Calculated properties

## Rh5Ni (space group P4/mmm), uniaxial strain ∥ [001]: +1%
PBEsol results
lowest zone-center optical phonon frequency (negative if imaginary): 98.19 cm⁻¹